1. BaSiH6 (space group R-3m): HSE06 calculated band-gap energy 2.73 eV